Computed values

In3GaO6 (R3) by MACE-MPA-0 (machine-learned potential) → cell volume V (hexagonal axes, 30 atoms) 370.1 Å³
silver(I) chloride (AgCl) (P6_3mc) by PET-OMat-S (machine-learned potential) → cell volume V 110.6 Å³, number of atoms in the cell 4
BaIrGa2 (P63/mmc) by SevenNet-0 (machine-learned potential) → cell volume V (Z = 2) 190.9 Å³, volume per atom 23.86 Å³
AgCu2BiSe4 (I-42m) by LDA → cell volume V (Z = 2) 381.4 Å³
BeAgAuGeO4 (I-4) by HSE06 → cell volume V (Z = 2) 191.1 Å³
HInO2 (Pnnm) by LDA → cell volume V 76.68 Å³, number of atoms in the cell 8, volume per atom 9.585 Å³
CaMnTc2O6 (R3) by HSE06 → cell volume V (hexagonal axes, Z = 3) 340.2 Å³, volume per atom 11.34 Å³
Fe3Co (Immm) by PBEsol → cell volume V (8 atoms) 88.10 Å³, volume per atom 11.01 Å³
Y2ZnAl (P4/mmm) by r²SCAN → cell volume V (Z = 1) 92.13 Å³
Ta2Nb2Ir (Fmmm) by PBEsol (remark: doubtful: it relaxed to a cell whose proportions differ from the given one's by over 8%) → cell volume V (20 atoms) 336.6 Å³, volume per atom 16.83 Å³
L12 PtFe3 by mBEEF → cell volume V (Z = 1) 51.36 Å³
Rh5Zn2SnB2 (P4/mbm) by r²SCAN → cell volume V 262.2 Å³, number of formula units Z 2
Tl4MnS3 (P3m1) by r²SCAN → cell volume V (16 atoms) 473.9 Å³
ZnPt(NH3)4(C2O4)2·4H2O (Immm) by r2SCAN+rVV10 → cell volume V (84 atoms) 757.7 Å³
Mg3Zr2TiN6 (C2/m) by HSE06 → cell volume V 259.8 Å³, number of atoms in the cell 24, volume per atom 10.82 Å³
Ca2SrO3 (P-3m1) by PBEsol → cell volume V (Z = 1) 88.10 Å³, volume per atom 14.68 Å³
boron arsenide (BAs) (P6_3/mmc) by GFN1-xTB (tight binding) (remark: doubtful: it relaxed to a cell whose proportions differ from the given one's by over 8%) → cell volume V (Z = 2) 46.05 Å³
MgHg3O4 (I4/mmm) by LDA → cell volume V 203.2 Å³, number of formula units Z 2, volume per atom 12.70 Å³
Fe4GeSiB2 (I4/mcm) by r²SCAN → cell volume V 322.2 Å³, number of formula units Z 4
Sn2SeTe (I41/amd) by SevenNet-0 (machine-learned potential) → cell volume V 486.3 Å³, number of atoms in the cell 16
Y15ThN16 (Im-3m) by r²SCAN → cell volume V (64 atoms) 950.4 Å³
fluorite-type barium chloride by r2SCAN0 → cell volume V 393.2 Å³, number of formula units Z 4
Ca4TiSiO8 (Cmmm) by rigid-ion Morse (force field) → cell volume V 326.9 Å³, number of formula units Z 2
KBa3BiTe2 (Cc) by r²SCAN → cell volume V 1169 Å³, number of formula units Z 4
Au4Sn2Se3STe2 (P1) by r²SCAN → cell volume V (12 atoms) 349.1 Å³
NpCoP (P-6m2) by r²SCAN → cell volume V 51.51 Å³, number of formula units Z 1
In3GaN4 (P3m1) by LDA → cell volume V (8 atoms) 112.4 Å³, volume per atom 14.05 Å³
half-Heusler LuNiSb (F-43m) by LDA → cell volume V (Z = 4) 227.4 Å³, volume per atom 18.95 Å³
zirconium monotelluride (ZrTe) (P4/nmm) by rVV10 → cell volume V 105.1 Å³, number of atoms in the cell 4, volume per atom 26.28 Å³
copper(II) metaarsenite (CuAs2O4) (P4_2/mbc) by PBE0 → cell volume V 436.2 Å³, number of formula units Z 4
Ag16In8Al8Se31S (P1) by HSEsol → cell volume V 1626 Å³, number of formula units Z 1
ZrHfN2 (P4/mmm) by r²SCAN → cell volume V 47.08 Å³, number of formula units Z 1